| Crystal | Symmetry | Theory | Density of states within about 0.2 eV of the Fermi level [states/eV per atom] | Mean Fermi velocity [10⁵ m/s] |
|---|---|---|---|---|
| Ag$_3$Ta | P-6m2 | MS2 | 0.473 | 6.431 |